Simulation summary

Q: What does r2SCAN give for Ta2Al4C5 (space group R-3m, no. 166)?
A: The energy above the ground-state hull is 44 meV per atom, the cohesive energy of the solid is 6.56 eV per atom, the density of states at the Fermi energy is 0.13 per eV per atom, the bare electronic specific heat coefficient γ is 3.3 mJ/(mol K²), the volumetric mass density is 7.13 g/cm³ and the ΔE_f with SOC is -0.343 eV per atom.

Task: estimate the r2SCAN result for LaPd2GeP (space group I4mm, no. 107).
Answer: energy above the ground-state hull 42 meV per atom, cohesive energy of the solid 4.88 eV per atom, density of states at the Fermi energy 0.38 per eV per atom, bare electronic specific heat coefficient γ 4.50 mJ/(mol K²) and volumetric mass density 8.16 g/cm³

Q: What does r2SCAN+rVV10 give for Au2SnTe3 (space group P-3m1, no. 164)?
A: The energy above the ground-state hull is 53 meV per atom, the cohesive energy of the solid is 3.20 eV per atom, the density of states at the Fermi energy is 0.39 per eV per atom, the bare electronic specific heat coefficient γ is 5.52 mJ/(mol K²), the volumetric mass density is 9.61 g/cm³ and the ΔE_f with SOC is -0.089 eV per atom.

Q: What does r2SCAN give for VNi7 (space group Fm-3m, no. 225)?
A: The energy above the ground-state hull is 65 meV per atom, the cohesive energy of the solid is 4.70 eV per atom, the density of states at the Fermi energy is 0.86 per eV per atom, the bare electronic specific heat coefficient γ is 16.16 mJ/(mol K²) and the volumetric mass density is 8.94 g/cm³.